Q: What does r2SCAN meta-GGA give for Li3BS3 (Pnma, no. 62)?
A: The root-mean-square displacement of Li along one axis at 298 K is 0.163 angstrom, the root-mean-square displacement of B along one axis at 298 K is 0.118 angstrom and the root-mean-square displacement of S along one axis at 298 K is 0.130 angstrom.

Q: What does r2SCAN meta-GGA give for CaMgGe2O6 (C2/c)?
A: The root-mean-square displacement of Ca along one axis at 298 K is 0.084 angstrom, the root-mean-square displacement of Mg along one axis at 298 K is 0.092 angstrom, the root-mean-square displacement of Ge along one axis at 298 K is 0.068 angstrom and the root-mean-square displacement of O along one axis at 298 K is 0.085 angstrom.